Formula, Symmetry, System, Functional, Result
orthorhombic DyGa2Pd, Cmcm, -, r2SCAN, average Bader volume of Dy 16.5 Å^3; average Bader volume of Pd 21.1 Å^3; average Bader volume of Ga 17.6 Å^3
tetragonal ClI5NbRb2, I4mm, -, HSE06, calculated Eg 1.52 eV
orthorhombic GaSi3, Cmce, -, r2SCAN, magnetization M 0.00 μB per atom
rhombohedral SbScTe3, R3m, -, HSE06, calculated minimum direct band gap 1.01 eV
cubic C6Cs2KN6Ru, Fm-3m, -, PBEsol+DMFT, maximum dynamically screened moment of a d shell in the paramagnetic state 0.768 μB; largest instantaneous d-shell magnetic moment 1.523 μB
CuCd2TeO6, C2/m, -, r2SCAN, energy above the hull (EAH) 26 meV/atom; E_coh 3.68 eV per atom; density 7.07 g/cm3; formation energy with SOC -1.135 eV per atom
RbCuHfTe3, P21/m, -, r2SCAN, shear elastic modulus 14 GPa; Young's modulus 35 GPa
trigonal Br6CaMnSn, P-31c, -, HSE06, highest Mn on-site moment magnitude within atom-centered spheres 4.56 μB
hexagonal GeHfMn, P-62m, -, r2SCAN, "near-Fermi-level density of states (DOS, window half-width ≈ 0.4 eV) 0.410 states/eV per atom; frequency of the highest optical mode at Γ in the computed cell 269.6 cm^-1"
monoclinic C9H3N3, P2_1, -, r2SCAN+rVV10, electron effective mass along b 1.9 mₑ; electron effective mass along [001] 2.0 mₑ; electron effective mass along a 3.2 mₑ
MgZr(BO3)2, R-3, -, r2SCAN, shear elastic modulus 82 GPa; Young's modulus 209 GPa
rhombohedral Ca3MgSe8Y3, R-3m, -, r2SCAN+rVV10, spectral reflectance R(λ) at 450 nm 20 %; spectral reflectance R(λ) at 550 nm 17 %; spectral reflectance R(λ) at 633 nm 14 %; spectral reflectance R(λ) at 650 nm 13 %
tetragonal Al2Ga2La, I4/mmm, -, r2SCAN, σ_abs/V for a small spherical nanoparticle in water at λ = 400–700 nm 12 μm²/μm³; σ_abs/V for a small spherical nanoparticle in water at λ = 700–1350 nm 4.1 μm²/μm³
cubic O8Sr6Ti, Fm-3m, hole trapped by its own lattice distortion, r2SCAN, stabilisation energy of the self-trapped state 0.67 eV; trap level above the valence band edge 1.78 eV; distortion energy E_dist 1.11 eV
orthorhombic Au3Ba4Ga, Pmm2, -, r2SCAN, C11 41.2 GPa; C12 28.0 GPa; C13 22.1 GPa; C22 51.4 GPa; C23 21.2 GPa; C33 38.1 GPa
cubic InLaRh4, F-43m, -, r2SCAN, electronic DOS at the Fermi energy 1.13 per eV per atom